Ca3SbAs (Pmmn) was studied in r2SCAN+rVV10, where its NN Ca–As separation equals 2.94 angstrom and its NN Ca–Sb separation equals 3.03 angstrom.
Electrons in cesium peroxodisulfate (Cs2S2O8) (P2_1/c) was studied in HSE06+SOC (remark: The electrons are so heavy that they may hop rather than move in bands, which the calculation assumes), where its thermopower at 300 K for a doping level of 1e+18 cm⁻³ equals -770 uV/K, its thermopower at 300 K for a doping level of 1e+19 cm⁻³ equals -571 uV/K, its thermopower at 300 K for a doping level of 1e+20 cm⁻³ equals -372 uV/K and its thermopower at 300 K for a doping level of 1e+21 cm⁻³ equals -167 uV/K.
Sr2VO3(PO4) (Cm) was studied in r²SCAN, where its vib. free energy (50 K) equals 76 meV atom⁻¹, its vib. free energy (100 K) equals 73 meV atom⁻¹, its vib. free energy (200 K) equals 61 meV atom⁻¹, its vib. free energy (298 K) equals 43 meV atom⁻¹, its vib. free energy (600 K) equals -50 meV atom⁻¹ and its vib. free energy (1000 K) equals -225 meV atom⁻¹.
Within r²SCAN, Ca2LaGa3 (Cmmm) is found to have a Bader volume averaged over Ca sites of 14.8 Å3, a Bader volume averaged over La sites of 25.2 Å3 and a Bader volume averaged over Ga sites of 32.2 Å3.
Within HSE, C11H12Cl2 (P-1) is found to have a calculated E_gap of 5.2 eV.
Within r²SCAN, BaIr2P2 (C2/c) is found to have a Ba-site Vzz of -3.77 ×10²¹ V/m², a Ba quadrupolar asymmetry parameter ηQ of 0.83, a magnitude of the Ba quadrupole coupling constant of 21.5 MHz, a highest-frequency Ba NQR line of 11.9 MHz, a P-site Vzz of -3.23 ×10²¹ V/m² and a P quadrupolar asymmetry parameter ηQ of 0.54.
CsCl-type ZrZn was studied in phonons alone in r2SCAN, at 300 K, where its r2SCAN electron mean free path at 300 K, including any spin-orbit correction equals 20.4 nm and its phonon-limited electrical resistivity at 300 K (r2SCAN, including any spin-orbit correction) equals 28.20 μΩ-cm.
Within r²SCAN, a (010) slab of Nb3AlC (Cmcm) (top layer Al, then 2 Nb) is found to have a displacement of surface aluminum atoms away from the middle of the slab of 0.03 angstrom.